Simulation summary

According to GGA-PBEsol, Zn3Hg2S4Se (space group No. 160) has a volume of the conventional unit cell (hexagonal axes) of 666.1 Å³, a number of formula units Z of 3 and a volume per atom of 22.20 Å³.

According to PBE+D3(BJ), MoW2S3Se3 (space group No. 8) has a volume of the conventional unit cell of 335.3 Å³ and a number of formula units Z of 2.

According to SevenNet-l3i5 (machine-learned potential), RhCu4 (space group No. 87) has a volume of the conventional unit cell (10 atoms) of 124.3 Å³.

At the r²SCAN+rVV10 level, In2Zn5Te8 (space group No. 3) shows a volume of the conventional unit cell of 460.7 Å³ and a number of atoms in the cell of 15.

According to GGA-PBE, MnTbBC (space group No. 62) has a volume of the conventional unit cell (Z = 4) of 194.6 Å³.

According to PET-OMAD-S (machine-learned potential), Sr6Te3S2Se (space group C2) has a volume of the conventional unit cell (Z = 2) of 761.3 Å³.

According to PET-OMat-S+D3(BJ) (machine-learned potential), Hg4Te3S (space group P-43m) has a volume of the conventional unit cell of 261.9 Å³ and a number of atoms in the cell of 8.

According to HSE06 hybrid DFT, Ta5Hf3N8 (space group No. 38) has a volume of the conventional unit cell (32 atoms) of 347.2 Å³ and a volume per atom of 10.85 Å³.

According to CHGNet 0.3.0 (machine-learned potential), PbNiK2O4 (space group No. 10) has a volume of the conventional unit cell (Z = 1) of 117.3 Å³.

According to r²SCAN+U, MnRb2O4 (space group No. 12) has a volume of the conventional unit cell (28 atoms) of 521.9 Å³ and a volume per atom of 18.64 Å³.

According to rev-vdW-DF2, MnTe2 (space group R-3m) has a volume of the conventional unit cell (hexagonal axes) of 455.3 Å³ and a number of atoms in the cell of 18.

According to GGA-PBE, TaSe4 (space group P4/mcc) has a volume of the conventional unit cell of 232.1 Å³, a number of atoms in the cell of 10 and a volume per atom of 23.21 Å³.